r2SCAN+rVV10 with HSE06 band edges predicts that a Hᵢ center in CdZnTe₂ (space group P4̄m2, #115) (at the defect's most favorable μ limit) has a charge-state +1 formation energy (E_F at the VB maximum) of 1.19 eV and a charge-state -1 formation energy (E_F at the VB maximum) of 3.11 eV.

r2SCAN with HSE06 band edges gives a v_Al center in B3 AlP (at the defect's most favorable μ limit) (remark: further charges may be stable) a charge-state -3 formation energy (E_F at the VB maximum) of 8.53 eV.

r2SCAN with HSE06 band edges gives interstitial O in BaCu2O2 (space group I41/amd) (in the growth that favours it most) a charge-state -1 formation energy (E_F at the VB maximum) of 2.43 eV and a charge-state -2 formation energy (E_F at the VB maximum) of 4.69 eV.

r2SCAN+rVV10 with HSE06 band edges predicts that interstitial Cd in CdZnSe2 (space group Pmn21) (in the growth that favours it most) (remark: further charges may be stable) has a charge-state +2 formation energy (E_F at the VB maximum) of -0.56 eV, a charge-state +1 formation energy (E_F at the VB maximum) of 0.78 eV and a charge-state 0 formation energy (E_F at the VB maximum) of 2.37 eV.

r2SCAN+rVV10 with HSE06 band edges predicts that a v_Se center in BaLaAuTeSe₂ (space group Cmcm, #63) (at the defect's most favorable μ limit) (remark: further charges may be stable) has a charge-state +2 formation energy (E_F at the VB maximum) of 1.39 eV, a charge-state +1 formation energy (E_F at the VB maximum) of 1.75 eV and a charge-state 0 formation energy (E_F at the VB maximum) of 1.83 eV.

r2SCAN with HSE06 band edges gives a N_O center in scheelite LuVO₄ (at the defect's most favorable μ limit) (remark: further charges may be stable) a charge-state +3 formation energy (E_F at the VB maximum) of -2.02 eV, a charge-state +1 formation energy (E_F at the VB maximum) of 1.29 eV, a charge-state 0 formation energy (E_F at the VB maximum) of 2.99 eV and a charge-state -1 formation energy (E_F at the VB maximum) of 5.07 eV.

r2SCAN+rVV10 with HSE06 band edges gives a Cl_Se center in Hg₃Se₂Cl₂ (space group I2₁3, #199) (at the defect's most favorable μ limit) a charge-state +1 formation energy (E_F at the VB maximum) of -1.07 eV and a charge-state -1 formation energy (E_F at the VB maximum) of 3.12 eV.

r2SCAN with HSE06 band edges gives a Zr_Ba center in Ba₃Zr₂O₇ (space group I4/mmm, #139) (4e site at (0, 0, 0.19), most favorable growth conditions for the defect) (remark: further charges may be stable) a charge-state +2 formation energy (E_F at the VB maximum) of -5.02 eV and a charge-state +1 formation energy (E_F at the VB maximum) of -0.92 eV.

r2SCAN with HSE06 band edges gives a Zr_Lu center in Fr₃Lu(PO₄)₂ (space group P3̄m1, #164) (at the defect's most favorable μ limit) a charge-state +1 formation energy (E_F at the VB maximum) of -3.21 eV, a charge-state 0 formation energy (E_F at the VB maximum) of 1.67 eV and a charge-state -1 formation energy (E_F at the VB maximum) of 7.79 eV.

r2SCAN+rVV10 with HSE06 band edges predicts that Al on Sn's site in Janus SnSeS (space group P3m1) (in the growth that favours it most) has a charge-state +1 formation energy (E_F at the VB maximum) of 1.04 eV, a charge-state 0 formation energy (E_F at the VB maximum) of 1.04 eV and a charge-state -1 formation energy (E_F at the VB maximum) of 1.72 eV.

r2SCAN+rVV10 with HSE06 band edges gives a Cl_O center in V₂O₅ (space group C2/m, #12) (4i site at (0.15, 0, 0.48), in equilibrium with the host's decomposition products) (remark: further charges may be stable) a charge-state 0 formation energy (E_F at the VB maximum) of 1.81 eV.

r2SCAN with HSE06 band edges predicts that a Lu_Sr center in SrLuCuS₃ (space group Cmcm, #63) (at the defect's most favorable μ limit) has a charge-state +1 formation energy (E_F at the VB maximum) of -0.20 eV and a charge-state 0 formation energy (E_F at the VB maximum) of 2.03 eV.

r2SCAN with HSE06 band edges gives Se on B's site in Cu2B2SeS3 (space group C2) (in the growth that favours it most) a charge-state -2 formation energy (E_F at the VB maximum) of 6.75 eV and a charge-state -3 formation energy (E_F at the VB maximum) of 9.07 eV.

r2SCAN with HSE06 band edges predicts that zinc-site vanadium in Zn₅Se₄S (space group R3m, #160) (3a (0, 0, 0.2), allowed μ_i giving the lowest defect ΔH_f) has a charge-state +3 formation energy (E_F at the VB maximum) of 0.71 eV, a charge-state +2 formation energy (E_F at the VB maximum) of 0.24 eV, a charge-state +1 formation energy (E_F at the VB maximum) of 0.00 eV, a charge-state 0 formation energy (E_F at the VB maximum) of 1.46 eV and a charge-state -1 formation energy (E_F at the VB maximum) of 4.46 eV.

r2SCAN with HSE06 band edges gives interstitial H in Na4CdU3N8 (space group R-3m) (in the growth that favours it most) a charge-state +1 formation energy (E_F at the VB maximum) of -0.54 eV, a charge-state 0 formation energy (E_F at the VB maximum) of 1.24 eV and a charge-state -1 formation energy (E_F at the VB maximum) of 3.37 eV.

r2SCAN with HSE06 band edges predicts that C on O's site in hexagonal Li2O2 (space group P63/mmc) (in equilibrium with the phases into which the crystal would decompose) (remark: further charges may be stable) has a charge-state +1 formation energy (E_F at the VB maximum) of 5.66 eV, a charge-state 0 formation energy (E_F at the VB maximum) of 6.79 eV and a charge-state -2 formation energy (E_F at the VB maximum) of 9.09 eV.

r2SCAN with HSE06 band edges predicts that a C_As center in BeSiAsP (space group Cc, #9) (at the defect's most favorable μ limit) has a charge-state 0 formation energy (E_F at the VB maximum) of 2.52 eV and a charge-state -1 formation energy (E_F at the VB maximum) of 2.57 eV.

r2SCAN with HSE06 band edges gives Sb on Na's site in NaBa4Sb3O12 (space group Im-3m) (in the growth that favours it most) (remark: further charges may be stable) a charge-state +4 formation energy (E_F at the VB maximum) of -8.61 eV, a charge-state +3 formation energy (E_F at the VB maximum) of -6.76 eV and a charge-state +2 formation energy (E_F at the VB maximum) of -5.14 eV.

r2SCAN+rVV10 with HSE06 band edges gives a Ga_Te center in Ga₂Te₃ (space group Cc, #9) (4a (0.13, 0.42, 0.36), allowed μ_i giving the lowest defect ΔH_f) (remark: further charges may be stable) a charge-state +1 formation energy (E_F at the VB maximum) of 1.68 eV, a charge-state 0 formation energy (E_F at the VB maximum) of 2.32 eV, a charge-state -1 formation energy (E_F at the VB maximum) of 2.85 eV, a charge-state -2 formation energy (E_F at the VB maximum) of 4.44 eV and a charge-state -3 formation energy (E_F at the VB maximum) of 5.52 eV.

r2SCAN+rVV10 with HSE06 band edges gives a v_Mo center in WMoSe₄ (space group Cmm2, #35) (at the defect's most favorable μ limit) (remark: further charges may be stable) a charge-state +2 formation energy (E_F at the VB maximum) of 3.42 eV, a charge-state 0 formation energy (E_F at the VB maximum) of 3.36 eV, a charge-state -1 formation energy (E_F at the VB maximum) of 3.86 eV, a charge-state -2 formation energy (E_F at the VB maximum) of 4.80 eV and a charge-state -3 formation energy (E_F at the VB maximum) of 6.17 eV.

r2SCAN with HSE06 band edges predicts that a Mn_Mg center in MgMoO₄·H₂O (space group P1̄, #2) (at the defect's most favorable μ limit) has a charge-state +2 formation energy (E_F at the VB maximum) of -4.30 eV, a charge-state +1 formation energy (E_F at the VB maximum) of -2.56 eV, a charge-state 0 formation energy (E_F at the VB maximum) of 0.05 eV and a charge-state -1 formation energy (E_F at the VB maximum) of 5.93 eV.

r2SCAN with HSE06 band edges predicts that a Sr_Ag center in kesterite-type Ag₂ZnGeSe₄ (2c site at fractional coordinates (0, 0.5, 0.25), growth optimized for forming this defect) has a charge-state +1 formation energy (E_F at the VB maximum) of 0.27 eV, a charge-state 0 formation energy (E_F at the VB maximum) of 1.52 eV and a charge-state -1 formation energy (E_F at the VB maximum) of 3.14 eV.

r2SCAN with HSE06 band edges predicts that a Li_Si center in wurtz-stannite Li₂CdSiS₄ (at the defect's most favorable μ limit) has a charge-state -3 formation energy (E_F at the VB maximum) of 9.72 eV.

r2SCAN+rVV10 with HSE06 band edges gives a Zr_Mo center in ZrMo₂O₈ (space group C2/m, #12) (at the defect's most favorable μ limit) a charge-state -2 formation energy (E_F at the VB maximum) of 8.12 eV.

r2SCAN+rVV10 with HSE06 band edges predicts that a Se_S center in SrLaAgSe₂S (space group Cmcm, #63) (at the defect's most favorable μ limit) has a charge-state 0 formation energy (E_F at the VB maximum) of -0.01 eV.

r2SCAN with HSE06 band edges gives a v_As center in CuAu-ordered GaAlAs₂ (at the defect's most favorable μ limit) (remark: further charges may be stable) a charge-state +3 formation energy (E_F at the VB maximum) of 1.97 eV, a charge-state +2 formation energy (E_F at the VB maximum) of 2.12 eV, a charge-state +1 formation energy (E_F at the VB maximum) of 2.17 eV, a charge-state 0 formation energy (E_F at the VB maximum) of 3.17 eV, a charge-state -1 formation energy (E_F at the VB maximum) of 4.31 eV and a charge-state -2 formation energy (E_F at the VB maximum) of 5.74 eV.

r2SCAN+rVV10 with HSE06 band edges gives a v_Ga center in Ga₂TeSe₂ (space group I4₁md, #109) (at the defect's most favorable μ limit) a charge-state +1 formation energy (E_F at the VB maximum) of 1.40 eV, a charge-state 0 formation energy (E_F at the VB maximum) of 1.99 eV, a charge-state -1 formation energy (E_F at the VB maximum) of 2.65 eV, a charge-state -2 formation energy (E_F at the VB maximum) of 4.45 eV and a charge-state -3 formation energy (E_F at the VB maximum) of 6.39 eV.

r2SCAN with HSE06 band edges predicts that a F_O center in LiGaSi₂O₆ clinopyroxene (space group C2/c, #15) (Wyckoff position 8f (0.13, 0.26, 0.67), at the chemical potential limit most favorable to the defect) (remark: The perfect crystal gains by a distortion that a defect or a carrier set off in another calculation, so it is probably unstable at 0 K, and these numbers are for the undistorted form) has a charge-state +1 formation energy (E_F at the VB maximum) of -2.94 eV, a charge-state 0 formation energy (E_F at the VB maximum) of 2.22 eV and a charge-state -1 formation energy (E_F at the VB maximum) of 7.75 eV.

r2SCAN with HSE06 band edges gives a N_O center in GeSi₃O₈ (space group P3₂21, #154) (6c site at fractional coordinates (0.06, 0.85, 0.56), growth optimized for forming this defect) (remark: further charges may be stable) a charge-state 0 formation energy (E_F at the VB maximum) of 3.12 eV and a charge-state -1 formation energy (E_F at the VB maximum) of 6.74 eV.

r2SCAN with HSE06 band edges predicts that Zr on Sc's site in YScO3 (space group Ibca) (site 8c at 0.46 0 0.25, in the growth that favours it most) has a charge-state +1 formation energy (E_F at the VB maximum) of -4.41 eV, a charge-state -1 formation energy (E_F at the VB maximum) of 5.49 eV, a charge-state -2 formation energy (E_F at the VB maximum) of 10.81 eV and a charge-state -3 formation energy (E_F at the VB maximum) of 16.33 eV.

r2SCAN with HSE06 band edges predicts that a C_O center in beta-Sr₂SiO₄ (space group P2₁/c, #14) (4e site at (0.35, 0.23, 0.82), most favorable growth conditions for the defect) (remark: further charges may be stable) has a charge-state -2 formation energy (E_F at the VB maximum) of 11.71 eV.

r2SCAN+rVV10 with HSE06 band edges predicts that Co on Cu's site in AgCuAl2Te4 (space group I-42m) (in the growth that favours it most) (remark: further charges may be stable) has a charge-state +1 formation energy (E_F at the VB maximum) of 0.12 eV, a charge-state 0 formation energy (E_F at the VB maximum) of 0.65 eV and a charge-state -1 formation energy (E_F at the VB maximum) of 2.61 eV.